| Crystal | Symmetry | Theory | Remark | Result |
|---|---|---|---|---|
| potassium neodymium telluride (KNdTe2) | R-3m, rhombohedral | hybrid DFT (HSE06) | - | undoped Seebeck coefficient α at 900 K (scattering rate ∝ DOS) -57 uV/K |
| HgIn4As4Se | R3m | r²SCAN + SOC | The undoped crystal's own electrons and holes change the coefficient by 10 μV/K or more up to 10¹⁹ per cm³ at 300 K, up to 10¹⁹ at 600 K and up to 10²⁰ at 900 K, and the second set's often at heavier doping and lower temperature too. Those values, of which some even have their sign reversed, hang on the gap, and on giving electrons and holes the same relaxation time. r2SCAN can close a real gap | undoped Seebeck coefficient α at 600 K (scattering rate ∝ DOS) -44 uV/K; undoped Seebeck coefficient α at 900 K (scattering rate ∝ DOS) -36 uV/K |
| Hg5Te4S | R3m | r²SCAN + SOC | The undoped crystal's own electrons and holes change the coefficient by 10 μV/K or more up to 10¹⁹ per cm³ at 300 K, up to 10²⁰ at 600 K and up to 10²⁰ at 900 K, and the second set's often at heavier doping and lower temperature too. Those values, of which some even have their sign reversed, hang on the gap, and on giving electrons and holes the same relaxation time. r2SCAN usually makes a gap too narrow | undoped Seebeck coefficient α at 300 K (scattering rate ∝ DOS) 63 uV/K; undoped Seebeck coefficient α at 600 K (scattering rate ∝ DOS) -17 uV/K; undoped Seebeck coefficient α at 900 K (scattering rate ∝ DOS) -57 uV/K |
| barium phosphide (Ba5P4) | Cmce, orthorhombic | HSE06 + SOC | - | undoped Seebeck coefficient α at 900 K (scattering rate ∝ DOS) 764 uV/K |